{"compound": "SrP4", "space_group": "P21/c", "method": "r²SCAN+rVV10", "minimum P–P interatomic distance [Å]": 2.16, "shortest Sr–P bond length [Å]": 3.01}
{"compound": "Sc6Se2S", "space_group": "P21/c", "method": "r²SCAN", "shortest Sc–S bond length [Å]": 2.52, "shortest Sc–Se bond length [Å]": 2.69}
{"compound": "Ti3MoC3", "space_group": "Cmcm", "method": "r²SCAN", "shortest Ti–C bond length [Å]": 2.06, "shortest Mo–C bond length [Å]": 2.17}
{"compound": "Ti5Si2Te2", "space_group": "Cmce", "method": "r²SCAN", "minimum Si–Si interatomic distance [Å]": 2.42, "shortest Ti–Si bond length [Å]": 2.56, "shortest Ti–Te bond length [Å]": 2.78}
{"compound": "K2BiInI6", "space_group": "R3", "method": "r²SCAN+rVV10", "shortest Bi–I bond length [Å]": 3.08, "shortest In–I bond length [Å]": 3.27, "shortest K–I bond length [Å]": 3.49}
{"compound": "Sr2Mg3F10", "space_group": "C2/m", "method": "r²SCAN", "shortest Mg–F bond length [Å]": 1.92, "shortest Sr–F bond length [Å]": 2.45}
{"compound": "Pd3Cu", "space_group": "Pm-3m", "method": "r²SCAN", "shortest Pd–Cu bond length [Å]": 2.71, "minimum Pd–Pd interatomic distance [Å]": 2.71}
{"compound": "Mg4Sc3S8", "space_group": "C2/m", "method": "r²SCAN", "shortest Mg–S bond length [Å]": 2.54, "shortest Sc–S bond length [Å]": 2.59}
{"compound": "Sc3Mg3PdAu2", "space_group": "P-62m", "method": "r²SCAN", "shortest Mg–Pd bond length [Å]": 2.65, "shortest Mg–Au bond length [Å]": 2.79, "shortest Sc–Au bond length [Å]": 2.93}
{"compound": "Ag2HgGeF8", "space_group": "P2/m", "method": "r²SCAN", "shortest Ge–F bond length [Å]": 1.80, "shortest Hg–F bond length [Å]": 2.03, "shortest Ag–F bond length [Å]": 2.43}
{"compound": "Nb3Co4B7", "space_group": "Cmcm", "method": "r²SCAN", "minimum B–B interatomic distance [Å]": 1.74, "shortest Co–B bond length [Å]": 2.03, "shortest Nb–B bond length [Å]": 2.38}
{"compound": "C16H16ClNO3", "space_group": "P21", "method": "r²SCAN+rVV10", "shortest C–H bond length [Å]": 1.08, "shortest C–N bond length [Å]": 1.28, "shortest C–O bond length [Å]": 1.35, "minimum C–C interatomic distance [Å]": 1.39, "shortest C–Cl bond length [Å]": 1.74}
{"compound": "AgScSe2", "space_group": "P212121", "method": "r²SCAN", "shortest Ag–Se bond length [Å]": 2.70, "shortest Sc–Se bond length [Å]": 2.70}
{"compound": "Rb2CuNi3F12", "space_group": "R-3m", "method": "r²SCAN+U", "shortest Cu–F bond length [Å]": 1.89, "shortest Ni–F bond length [Å]": 1.91, "shortest Rb–F bond length [Å]": 3.05}
{"compound": "Y2ZnS", "space_group": "Cmcm", "method": "r²SCAN", "minimum Zn–Zn interatomic distance [Å]": 2.64, "shortest Y–S bond length [Å]": 2.72}
{"compound": "Ti2RuAl3", "space_group": "P63/mmc", "method": "r²SCAN", "shortest Ru–Al bond length [Å]": 2.53, "shortest Ti–Al bond length [Å]": 2.90}
{"compound": "Mg2PdAl6", "space_group": "P-3m1", "method": "r²SCAN", "shortest Pd–Al bond length [Å]": 2.59, "shortest Mg–Al bond length [Å]": 3.04}
{"compound": "MgMn6Ge6", "space_group": "Immm", "method": "r²SCAN", "shortest Mn–Ge bond length [Å]": 2.52, "minimum Ge–Ge interatomic distance [Å]": 2.61, "shortest Mg–Ge bond length [Å]": 2.74}
{"compound": "Tl2VBr5", "space_group": "Cmcm", "method": "r²SCAN+U+rVV10", "shortest V–Br bond length [Å]": 2.51, "shortest Tl–Br bond length [Å]": 3.28}
{"compound": "Co13Rh3", "space_group": "P-6m2", "method": "r²SCAN", "minimum Co–Co interatomic distance [Å]": 2.43, "shortest Co–Rh bond length [Å]": 2.54}
{"compound": "BaCuOsO6", "space_group": "C2", "method": "r²SCAN", "shortest Os–O bond length [Å]": 1.79, "shortest Cu–O bond length [Å]": 1.88, "shortest Ba–O bond length [Å]": 2.65}
{"compound": "Zn2In2O5", "space_group": "R3m", "method": "r²SCAN", "shortest Zn–O bond length [Å]": 1.95, "shortest In–O bond length [Å]": 1.98}
{"compound": "ScNb3Mn8", "space_group": "Cm", "method": "r²SCAN", "minimum Mn–Mn interatomic distance [Å]": 2.42, "shortest Nb–Mn bond length [Å]": 2.84, "minimum Nb–Nb interatomic distance [Å]": 2.84, "shortest Sc–Mn bond length [Å]": 2.92}
{"compound": "Tl3Mn2SbSe6", "space_group": "C2/m", "method": "r²SCAN+rVV10", "shortest Mn–Se bond length [Å]": 2.65, "shortest Sb–Se bond length [Å]": 2.81, "shortest Tl–Se bond length [Å]": 3.09}